DFT results

compound	space group	functional	result
Mg2K2PoO6	C2/m, No. 12	r2SCAN	unit cell volume 319.7 Å³; number of atoms in the cell 22
dinickel germanide (Ni2Ge)	P6_3/mmc, No. 194	PBEsol	unit cell volume 68.61 Å³; number of formula units Z 2
Ti6Zn2CN	Fm-3m	r2SCAN	unit cell volume 558.4 Å³; number of atoms in the cell 40
delta′-niobium(III) nitride	-	PBE	unit cell volume (4 atoms) 43.64 Å³
ordered CaHf0.5Zr1.5Ir2	C222, No. 21	r2SCAN	unit cell volume 446.2 Å³; number of atoms in the cell 20; volume per atom 22.31 Å³
Sc2CdO	R3m, No. 160	MACE-MPA-0 (machine-learned potential)	unit cell volume (hexagonal axes, Z = 3) 203.7 Å³
beta-caesium chromium triiodide	-	PBE	unit cell volume 845.0 Å³; number of formula units Z 4
RhZrMg	Pnma, No. 62	r2SCAN	unit cell volume 221.9 Å³; number of atoms in the cell 12
Ag2K3Te6	I4/mmm, No. 139	r2SCAN+rVV10	unit cell volume (Z = 2) 711.9 Å³
AuCu3S2	P1, No. 1	r2SCAN	unit cell volume (6 atoms) 105.2 Å³
Mg2CaAs2	P-3m1, No. 164	r2SCAN+rVV10	unit cell volume 115.3 Å³; number of atoms in the cell 5
AlAg	Pm-3m, No. 221	PET-MAD-S 1.6 (machine-learned potential)	unit cell volume 33.18 Å³; number of atoms in the cell 2; volume per atom 16.59 Å³
FeSr2N2	P-1, No. 2	r2SCAN	unit cell volume (25 atoms) 462.5 Å³
β-GaCo	-	vdW-DF	unit cell volume (2 atoms) 25.41 Å³
MnCo2InN	P4/mmm	MACE-MPA-0 (machine-learned potential)	unit cell volume 58.57 Å³; number of formula units Z 1
TiHf2S2Se4	C2/m, No. 12	r2SCAN+D3(BJ)	unit cell volume 418.3 Å³; number of formula units Z 2
TaTiMo2P4	Amm2	HSE06	unit cell volume (Z = 2) 234.6 Å³; volume per atom 14.66 Å³
CsSrBiBr6	P312	HSE06	unit cell volume 414.3 Å³; number of atoms in the cell 9; volume per atom 46.03 Å³
AgGdOSe	P4/nmm, No. 129	PET-OMat-S+D3(BJ) (machine-learned potential)	unit cell volume 144.9 Å³; number of atoms in the cell 8
MoEr2O6	C2/c, No. 15	r2SCAN	unit cell volume (72 atoms) 889.2 Å³; volume per atom 12.35 Å³
TiZr3S8	Amm2, No. 38	PBEsol	unit cell volume 466.8 Å³; number of formula units Z 2; volume per atom 19.45 Å³
ZrNiB4	Cmmm	PBEsol	unit cell volume (24 atoms) 209.4 Å³
CsPbI3	Cmcm	BEEF-vdW	unit cell volume (Z = 4) 1007 Å³; volume per atom 50.37 Å³
Zn3S2Se	P3m1, No. 156	optB88-vdW	unit cell volume (12 atoms) 258.4 Å³